Compound & Space group & Theory & (ρλ)_max (worst transport axis) [×10⁻¹⁶ Ω m²] \\
\hline
BiZn6Ag6 & Immm & DFT (r2SCAN) & 23.5 \\
Hf5NbZn4 & P4/mmm & DFT (r2SCAN) & 50.2 \\
PtRu2Sc8 & Imm2 & DFT (r2SCAN) & 57.0 \\
Fe2YBC & Cmcm & DFT (r2SCAN) & 77.6 \\
Ni12Ca2As7 & P-6 & DFT (r2SCAN) & 29.7 \\
Al3CrV4 & Pmmm & DFT (r2SCAN) & 58.9 \\
CeNiGa2 & Cmmm & DFT (r2SCAN) & 46.5 \\
AgCu3 & C2/m & DFT (r2SCAN) & 8.75 \\
CuPd6Te & C2/m & DFT (r2SCAN) & 21.9 \\
Ga2CuHf2 & C2/m & DFT (r2SCAN) & 25.7 \\
ZrNiB4 & Cmmm & DFT (r2SCAN) & 22.2 \\
CuYSi & P63/mmc & DFT (r2SCAN) & 34.0 \\